Computed values

At the r2SCAN+rVV10 level, hexagonal ZnIn2S4 (P-3m1, no. 164) shows an incompressibility of 39 GPa.
At the DFT (r2SCAN) level, orthorhombic CaZn2Al4 (Cmmm, no. 65) shows an incompressibility of 72 GPa.
According to DFT (r2SCAN), ZrTiCr2SnGe (Pmc21) has an incompressibility of 103 GPa.
At the r2SCAN+rVV10 level, CaZn2P2 (P-3m1) shows an incompressibility of 77 GPa.
According to DFT (PBEsol), Ta2VPd9 (P-3m1) has an incompressibility of 222 GPa.
At the DFT (PBEsol) level, orthorhombic Sr2PtP (Amm2, no. 38) shows an incompressibility of 54 GPa.
At the DFT (r2SCAN) level, orthorhombic YZn2Al (Cmcm, no. 63) shows an incompressibility of 83 GPa.
According to DFT (r2SCAN), monoclinic Cs4(HSeO4)2(H3AsO4)(SeO4) (P21, no. 4) has an incompressibility of 18 GPa.
According to DFT (r2SCAN), orthorhombic Sr3Zn3Al2 (Cmcm, no. 63) has an incompressibility of 36 GPa.
At the LC-ωPBE level, cubic Ba2LuFeO6 (Fm-3m, no. 225) (remark: not the ground state) shows an incompressibility of 164 GPa.
At the DFT (r2SCAN) level, trigonal Ca3SeTe2 (P-3m1, no. 164) (on the lattice of Ca3STe2) shows an incompressibility of 51 GPa.
At the r2SCAN+rVV10 level, trigonal CaSn2S2 (P-3m1, no. 164) shows an incompressibility of 48 GPa.
According to rVV10, AsSe3S2F (P1) has an incompressibility of 17 GPa.
According to DFT (r2SCAN), orthorhombic Mn5Al (Cmmm, no. 65) has an incompressibility of 74 GPa.
At the r2SCAN+rVV10 level, monoclinic TcSO6F (P21/c, no. 14) shows an incompressibility of 16 GPa.
At the DFT (r2SCAN) level, cubic Ba2GaNbO6 (Fm-3m, no. 225) shows an incompressibility of 169 GPa.
According to DFT (r2SCAN), La2ZrAu3Al4 (P-4m2) has an incompressibility of 95 GPa.
According to r2SCAN+rVV10, C7H11MnN2O4P (P21) has an incompressibility of 23 GPa.
According to DFT (r2SCAN), LaFeGe2 (P-1) has an incompressibility of 85 GPa.
At the DFT (r2SCAN) level, orthorhombic LaIrSi2 (Cmcm, no. 63) shows an incompressibility of 129 GPa.
According to r2SCAN+rVV10, hexagonal EuAu3(CN)6·3H2O (P63/mcm, no. 193) has an incompressibility of 41 GPa.
According to DFT (r2SCAN), orthorhombic Li2Tm3Ge3 (Cmcm, no. 63) has an incompressibility of 66 GPa.
At the DFT (PBEsol) level, orthorhombic Ca4Zn3Si (Pmm2, no. 25) shows an incompressibility of 40 GPa.
According to DFT (r2SCAN), monoclinic Mg2CoN2 (C2/m, no. 12) has an incompressibility of 104 GPa.